Calculated properties

## Rb₄AgAuP₂ (C2/m)
r²SCAN+rVV10 results
average Bader volume per Rb atom: 28.1 Å^3
average Bader volume per Ag atom: 27.9 Å^3
average Bader volume per Au atom: 31.7 Å^3
average Bader volume per P atom: 34.6 Å^3

## La₂ZnMnO₆ (R3̄)
r²SCAN+U results
average Bader volume per La atom: 17.4 Å^3
average Bader volume per Zn atom: 7.9 Å^3
average Bader volume per Mn atom: 6.5 Å^3
average Bader volume per O atom: 11.5 Å^3